BaRuH₈ [P4/nnc]
functional: r2SCAN meta-GGA
unit cell volume: 208.6 Å³
number of atoms in the cell: 20